Calculated properties

Within DFT (r2SCAN), Cu₁₄AuGe in Amm2 is found to have an occupation n_4p per Ge atom of 3.4 and a mean energy of the filled germanium 4p states measured from the Fermi level of -4.66 eV.